Compound, Symmetry, Functional, Result
UNpSe5, Pmmn, r2SCAN, unit cell volume 328.7 Å³; number of formula units Z 2
Sr2GeAs2, P2_1/c, PBEsol, unit cell volume 539.1 Å³; number of formula units Z 4
Ga6BAs7, R3m, r2SCAN, "unit-cell volume (hexagonal axes, Z = 3) 903.2 Å³; volume per atom 21.51 Å³"
TiNiS2, P-4m2, r2SCAN, unit cell volume 78.96 Å³; number of atoms in the cell 4
PdCoIr2Si2, P3m1, r2SCAN, unit cell volume 157.9 Å³; number of formula units Z 2; volume per atom 13.16 Å³
Zn2Cd3SSe4, R3m, Stillinger-Weber (force field), cell volume V (hexagonal axes) 750.9 Å³; number of atoms in the cell 30; volume per atom 25.03 Å³
C10H10O2S2, C2/c, rVV10, cell volume 979.4 Å³; number of formula units Z 4
Sn6Pd, P4/mmm, PBEsol, volume of the unit cell 173.4 Å³; number of atoms in the cell 7; volume per atom 24.76 Å³
La2Cu2O5, C2/m, PBEsol, unit-cell volume (18 atoms) 247.6 Å³; volume per atom 13.76 Å³
Ta2Ba2O7, Fd-3m, r2SCAN, unit cell volume (Z = 8) 1293 Å³
AlInAs2, P-4m2, r2SCAN, cell volume (36 atoms) 920.2 Å³; volume per atom 25.56 Å³
Nb2Mo4IrPt, Pmmm, PBEsol, unit-cell volume 125.3 Å³; number of formula units Z 1; volume per atom 15.66 Å³
Bi3AsSe3, P2_1/m, r2SCAN+rVV10, cell volume (14 atoms) 416.2 Å³
Ga2Ba3As4, Pnma, HSEsol, unit cell volume (Z = 4) 1024 Å³; volume per atom 28.44 Å³
Pt4NiAl3, I4/mmm, HSE06, volume of the unit cell 221.4 Å³; number of atoms in the cell 16
La2NiZnO6, R-3, MACE-MPA-0 (machine-learned potential), unit-cell volume (hexagonal axes) 359.0 Å³; number of atoms in the cell 30; volume per atom 11.97 Å³
LaMg2Y, Fm-3m, PBEsol, volume of the conventional unit cell (16 atoms) 450.9 Å³
α-stannous oxide, -, PBE+rVV10L, unit cell volume 71.45 Å³; number of formula units Z 2
ottemannite (Sn2S3), Pnma, r2SCAN, unit-cell volume (Z = 4) 497.2 Å³
Rb2CuF4, Cmce, r2SCAN, unit-cell volume 477.4 Å³; number of atoms in the cell 28; volume per atom 17.05 Å³
defect chalcopyrite Al2CdTe4, -, r2SCAN, cell volume 462.8 Å³; number of formula units Z 2
Ta5Ti3C4, R3m, r2SCAN, volume of the conventional unit cell (hexagonal axes) 488.2 Å³; number of formula units Z 3
Ga2B2N3Sb, Amm2, PBE, unit cell volume (16 atoms) 365.9 Å³; volume per atom 22.87 Å³
β-BaZn2As2, I4/mmm, r2SCAN, unit-cell volume (Z = 2) 230.6 Å³
In2B5P3As4, R3m, PBEsol, "cell volume V (hexagonal axes, 42 atoms) 668.2 Å³"
TiTa2Si6, C222, PET-OMat-S (machine-learned potential), unit cell volume 261.6 Å³; number of atoms in the cell 18
RuRhBiO6, P312, r2SCAN+rVV10, unit cell volume 111.1 Å³; number of formula units Z 1
InHgLiSb2, R3m, r2SCAN+rVV10, cell volume (hexagonal axes) 430.8 Å³; number of formula units Z 3
PoSe2, R-3m, r2SCAN+rVV10, conventional cell volume (hexagonal axes) 268.3 Å³; number of atoms in the cell 9
MoErB3, P2_1/m, PBE, unit-cell volume (Z = 2) 116.3 Å³
C15 lanthanum dialuminide, -, PW91, unit cell volume (Z = 8) 545.0 Å³
WNbC, P4/nmm, r2SCAN, unit cell volume 78.76 Å³; number of atoms in the cell 6; volume per atom 13.13 Å³